HfCoGe2 [P4/nmm] by r²SCAN => lowest optical phonon at the zone centre (negative if imaginary) 97.31 cm⁻¹
CaIn(BO3)2 [R-3] by r²SCAN => plasma frequency 1.51 eV, rms Fermi velocity 1.92 ×10⁵ m/s, resistivity times mean free path 43.1 ×10⁻¹⁶ Ω m², lowest plasma frequency 0.36 eV, highest plasma frequency 1.83 eV, resistivity times mean free path along best axis 29.4 ×10⁻¹⁶ Ω m²
cadmium pyroborate [P-1, No. 2], oxygen self-interstitial (O(i)) by r2SCAN with HSE06 band edges => emission width at 300 K (electron capture at charge -1) 0.73 eV
chalcopyrite CdSiSb2 by Boltzmann equation in r2SCAN+rVV10 => share of the lattice thermal conductivity that is tunnelling between modes at 300 K by the Boltzmann equation in r2SCAN 2.00 %, ratio of the best direction's lattice thermal conductivity to the worst's at 300 K by the Boltzmann equation in r2SCAN 1.10, lattice thermal conductivity in its worst direction at 300 K by the Boltzmann equation in r2SCAN 5.54 W/(m K), mean width of the phonons, as a share of their frequency, at 300 K by the Boltzmann equation in r2SCAN 1.00 %, mean lattice thermal conductivity at 300 K by the Boltzmann equation in r2SCAN 5.89 W/(m K)